First-principles data

Compound & Space group & Method & Result \\
\hline
Y$_8$SiTe$_3$Se$_3$ & R$\bar{3}$m, rhombohedral & r²SCAN+rVV10 & maximum ρλ over the transport axes 56.4 ×10⁻¹⁶ Ω m² \\
ScAgZnSn & Pmmm & r²SCAN & maximum ρλ over the transport axes 13.4 ×10⁻¹⁶ Ω m² \\
Sc$_8$ZnC$_4$ & C2/m, monoclinic & r²SCAN & maximum ρλ over the transport axes 83.0 ×10⁻¹⁶ Ω m²; spin polarization of the current 15 % \\
LaAuSi & P$\bar{6}$m2, hexagonal & r²SCAN & maximum ρλ over the transport axes 23.5 ×10⁻¹⁶ Ω m² \\
Tb2Rh3Ge5 & Ibam & r²SCAN & maximum ρλ over the transport axes 33.8 ×10⁻¹⁶ Ω m²; spin polarization of the current 2 % \\
Y$_4$Mg$_3$Ir & P4/mmm, tetragonal & r²SCAN & maximum ρλ over the transport axes 19.9 ×10⁻¹⁶ Ω m²; spin polarization of the current -4 % \\
Sr2Au6SiAs & Pmmn & r²SCAN & maximum ρλ over the transport axes 34.7 ×10⁻¹⁶ Ω m² \\
Ca$_5$YIn$_6$ & Immm, orthorhombic & r²SCAN & maximum ρλ over the transport axes 17.3 ×10⁻¹⁶ Ω m² \\
YRu$_2$B$_2$ & Fddd, orthorhombic & r²SCAN & maximum ρλ over the transport axes 59.3 ×10⁻¹⁶ Ω m² \\
Ca$_4$Pd$_3$ & C2/m, monoclinic & r²SCAN & maximum ρλ over the transport axes 26.4 ×10⁻¹⁶ Ω m² \\
SrLaSe2 & R-3m & r²SCAN+rVV10 & maximum ρλ over the transport axes 25.5 ×10⁻¹⁶ Ω m² \\
Y$_4$PdC$_2$ & Cmcm, orthorhombic & r²SCAN & maximum ρλ over the transport axes 50.4 ×10⁻¹⁶ Ω m²; spin polarization of the current 7 % \\
LiEuAs & Pnma, orthorhombic & r²SCAN & maximum ρλ over the transport axes 219 ×10⁻¹⁶ Ω m²; spin polarization of the current 100 % \\
La$_3$Co$_4$P$_4$ & Immm, orthorhombic & r²SCAN & maximum ρλ over the transport axes 28.2 ×10⁻¹⁶ Ω m² \\
Ca$_2$NiGa$_3$ & Cm, monoclinic & r²SCAN & maximum ρλ over the transport axes 33.9 ×10⁻¹⁶ Ω m² \\
Ba$_3$Au$_2$Sn$_3$ & Cmcm, orthorhombic & r²SCAN & maximum ρλ over the transport axes 63.3 ×10⁻¹⁶ Ω m² \\
YZr2Zn & P4mm & r²SCAN & maximum ρλ over the transport axes 40.4 ×10⁻¹⁶ Ω m²; spin polarization of the current 14 % \\
TiNb$_5$Rh$_6$ & Immm, orthorhombic & r²SCAN & maximum ρλ over the transport axes 28.5 ×10⁻¹⁶ Ω m² \\
Ca$_5$Cu$_2$Zn & I4/mcm, tetragonal & r²SCAN & maximum ρλ over the transport axes 25.6 ×10⁻¹⁶ Ω m² \\
Ag$_3$SnSb & P2$_1$/m, monoclinic & r²SCAN & maximum ρλ over the transport axes 17.9 ×10⁻¹⁶ Ω m² \\
TiPtCu & I4mm, tetragonal & r²SCAN & maximum ρλ over the transport axes 19.3 ×10⁻¹⁶ Ω m² \\
GdPd$_2$Ga & Pnma, orthorhombic & r²SCAN & maximum ρλ over the transport axes 23.1 ×10⁻¹⁶ Ω m²; spin polarization of the current -14 % \\
InWO$_2$ & C2/m, monoclinic & r²SCAN+U & maximum ρλ over the transport axes 95.8 ×10⁻¹⁶ Ω m² \\
Nb$_3$O & R$\bar{3}$c, rhombohedral & r²SCAN & maximum ρλ over the transport axes 19.2 ×10⁻¹⁶ Ω m² \\
Ba$_2$Mg$_6$In$_3$ & P$\bar{6}$2m, hexagonal & r²SCAN & maximum ρλ over the transport axes 39.6 ×10⁻¹⁶ Ω m² \\
Sc2ZrZn6 & P6/mmm & r²SCAN & maximum ρλ over the transport axes 18.1 ×10⁻¹⁶ Ω m²; spin polarization of the current -14 % \\
CrPd$_3$Au$_2$ & Cmmm, orthorhombic & r²SCAN & maximum ρλ over the transport axes 16.7 ×10⁻¹⁶ Ω m² \\
LaYCo2Si4 & Pm & r²SCAN & maximum ρλ over the transport axes 32.8 ×10⁻¹⁶ Ω m²; spin polarization of the current 26 % \\
Sr8Bi5Sb & I-4 & r²SCAN+rVV10 & maximum ρλ over the transport axes 43.0 ×10⁻¹⁶ Ω m² \\
Sr4Pd3Sn & Pmm2 & r²SCAN & maximum ρλ over the transport axes 70.3 ×10⁻¹⁶ Ω m² \\
Ce$_2$TaS$_6$ & P2$_1$/c, monoclinic & r²SCAN & maximum ρλ over the transport axes 230 ×10⁻¹⁶ Ω m²; spin polarization of the current 99 % \\
ScTaNb$_4$ & P$\bar{1}$, triclinic & r²SCAN & maximum ρλ over the transport axes 12.8 ×10⁻¹⁶ Ω m² \\